Simulation summary

## wurtz-stannite Ag2CdGeS4, neutral vacancy on the sulfur sublattice, S-rich
r2SCAN+rVV10 results
ΔEf: 1.75 eV

## PtNiSe4 [C2/m]
rVV10 results
softest optical mode frequency at q = 0 (negative if unstable): 86.08 cm-1

## thallium terbium sulfide TlTbS2 [R-3m]
r2SCAN+SOC results
intrinsic conductivity per unit relaxation time (σ/τ) at T = 900 K: 0.00022 ×10¹⁸ per Ω m s

## ilmenite silver bismuthate
r2SCAN meta-GGA results
Fermi-level DOS projected onto Ag 4d orbitals (per eV per Ag atom): 0.43
Fermi-level DOS projected onto Bi 6s orbitals (per eV per Bi atom): 0.002
Fermi-level DOS projected onto Bi 6p orbitals (per eV per Bi atom): 0.003
Fermi-level DOS projected onto O 2p orbitals (per eV per O atom): 0.10

## magnesium zinc oxide Mg2ZnO3 [Cmc21], vacancy on the oxygen sublattice, site 4a at 0 0.33 0.89
DD-RSH-CAM results
remark: further charges may be stable
(+2/+1) thermodynamic transition level above the valence band edge: 3.52 eV
(+2/+1) thermodynamic transition level below the conduction band edge: 2.78 eV
(+1/0) thermodynamic transition level above the valence band edge: 3.93 eV
(+1/0) thermodynamic transition level below the conduction band edge: 2.36 eV

## potassium sodium mercury fluoride K4NaHg3F12 [Im-3m]
r2SCAN meta-GGA results
density of states at the Fermi level: 0.26 per eV per atom

## YAgZn4 [F-43m]
r2SCAN meta-GGA results
Fermi-level DOS projected onto Y 4d orbitals (per eV per Y atom): 1.26
Fermi-level DOS projected onto Ag 4d orbitals (per eV per Ag atom): 0.11
Fermi-level DOS projected onto Zn 3d orbitals (per eV per Zn atom): 0.012

## Pm-3m HoHg(100)/Fm-3m barium telluride (100) stack
r2SCAN+rVV10 with HSE06 band edges results
remark: this method failed a lab check: a barrier's change between two metals on one substrate; 4f levels left out
n-type Schottky barrier height: 0.0673 eV
p-type Schottky barrier height: 1.98 eV